Zn6S5Te (space group C2)
functional: HSE06
conventional cell volume: 511.2 Å³
number of atoms in the cell: 24

S4Se2Ti2V (space group P3m1)
functional: PBE+D3(BJ)
conventional cell volume (9 atoms): 164.4 Å³